{"compound": "Th2WSiN6", "space_group": "R-3", "method": "DFT (r2SCAN)", "net magnetization [μB per atom]": 0.00}